Calculated properties

We ran r2SCAN meta-GGA on In6Ag3Sr2 in P-62m and found that its resistivity times mean free path along worst axis is 43.4 ×10⁻¹⁶ Ω m².
We ran r2SCAN meta-GGA on Mn3SiC in Cmcm and found that its nearest neighbours (Mn–C) is 1.96 Å and its nearest neighbours (Mn–Si) is 2.44 Å.
We ran HSE06 hybrid DFT on beta-strontium cyanamide and found that its computed least direct gap is 5.42 eV and its computed band gap with spin-orbit coupling is 4.41 eV.
We ran r2SCAN shifted to the HSE06 gap on NbK3F8 in P63mc and found that its onset of direct absorption at 1 per μm is 5.41 eV, its computed onset above band gap is 0.51 eV, its onset of direct absorption at 10 per μm is 7.74 eV, its direct absorption at 589 nm is 0.00 per μm and its efficiency of an ideal solar cell 0.5 μm thick by direct absorption is 0.0 %.